First-principles data

r²SCAN+rVV10 gives a film of Pm-3m YAg (100) on I41/amd In2S3 (001) a shortest nearest-neighbour distance across the interface of 2.64 Å and an interfacial dipole of -1.27 eV.

r²SCAN+rVV10 with HSE06 band edges gives Ho on the Au site in AuPS4 [P-1, #2] (Wyckoff position 1h (0.5, 0.5, 0.5), at the chemical potential limit most favourable to the defect) a formation energy at the VBM for charge state +1 of 1.25 eV, a formation energy at the VBM for charge state 0 of 1.46 eV and a formation energy at the VBM for charge state -2 of 4.87 eV.

r2SCAN predicts that Pd9Al2Te [P4/mmm, #123] has a compression modulus of 168 GPa.

r2SCAN predicts that BaCaLa2Co [P4/mmm, #123] has a bulk modulus (K) of 18.5 GPa.

r²SCAN+rVV10 gives CaLa2Bi2 [P4/mbm, #127] (remark: metallic, and in good metals electrons carry most of the heat) a Pugh's ratio B/G of 1.54, a vl of 3.60 km s⁻¹, a shear wave velocity of 2.12 km s⁻¹, an average sound velocity of 2.35 km s⁻¹, a T_Debye of 217 K and a κph,min of 0.42 W m⁻¹ K⁻¹.

r²SCAN+rVV10 predicts that patronite VS4 (at 300 kelvin) has a κ-weighted median phonon group velocity for transport along the least conductive direction of 1.3 km s⁻¹ and a κ-weighted median phonon lifetime for transport along the least conductive direction of 14 ps.

PBEsol predicts that V8Cr [I4/mmm, #139] has an average volume per atom of 12.7 Å³ per atom.

r²SCAN with spin–orbit coupling predicts that TiV3Ru4 [Pmmm] has a spin magnetisation of 0.26 T.

r2SCAN predicts that ordered LaMg0.5Zn1.5In2 [P-4m2, #115] has an electronic DOS at the Fermi energy of 0.30 per eV per atom.

r²SCAN+rVV10 predicts that SrThBr6 [Pmma] has a Th quadrupolar coupling magnitude of 1148 MHz and a highest Th NQR frequency of 323 MHz.

r2SCAN gives Ru2ZrGa [Fm-3m, #225] a 4d-projected electron count per Ru site in the occupied bands of 7.4, a mean energy of the filled ruthenium 4d states measured from the Fermi level of -1.89 eV, a 4d-projected electron count per Zr site in the occupied bands of 2.9, a mean energy of the filled zirconium 4d states measured from the Fermi level of -2.43 eV, a 4s-projected electron count per Ga site in the occupied bands of 1.1 and a mean energy of the filled gallium 4s states measured from the Fermi level of -6.85 eV.

PET-OMat-S (machine-learned potential) predicts that Ir2AlB [Cmcm] has an average volume per atom of 12.4 Å³ per atom.